DFT results

Tl2SeBr6 (I4/m) | PET-OMat-S (machine-learned potential) | unit-cell volume 607.8 Å³ | number of atoms in the cell 18 | volume per atom 33.77 Å³
rhombohedral Cd6Sb3As (R-3m, rhombohedral) | PBEsol | cell volume V (hexagonal axes) 864.8 Å³ | number of atoms in the cell 30
CdZnGe2O6 (R3) | r2SCAN | cell volume (hexagonal axes) 320.2 Å³ | number of formula units Z 3
tetragonal Sr3Ag2Zn4Ga6 (I4/mmm, tetragonal) | PBE | volume of the conventional unit cell (Z = 2) 642.0 Å³ | volume per atom 21.40 Å³
tetragonal VPt4 (I4/m, tetragonal) | r2SCAN | unit-cell volume (Z = 2) 148.3 Å³
trigonal YGeTe (P-3m1, trigonal) | r2SCAN+rVV10 | cell volume 172.1 Å³ | number of atoms in the cell 6
monoclinic VReO6 (C2, monoclinic) | r2SCAN+rVV10 | unit cell volume 196.8 Å³ | number of formula units Z 2
tetragonal RbCoF3 (rubidium cobalt fluoride) (P4/mmm, tetragonal) | r2SCAN | cell volume 68.64 Å³ | number of formula units Z 1 | volume per atom 13.73 Å³
monoclinic K2Ga2S2TeSe (Pm, monoclinic) | PET-MAD-S 1.6 (machine-learned potential) | cell volume (8 atoms) 262.9 Å³ | volume per atom 32.87 Å³
InAl5N6 (P31m) | PET-OMAD-S+D3(BJ) (machine-learned potential) | volume of the conventional unit cell (Z = 1) 131.9 Å³
LiLaBiH (P4/nmm) | r2SCAN | cell volume 168.8 Å³ | number of formula units Z 2
monoclinic MgPbS2 (C2/m, monoclinic) | r2SCAN | unit-cell volume (24 atoms) 530.9 Å³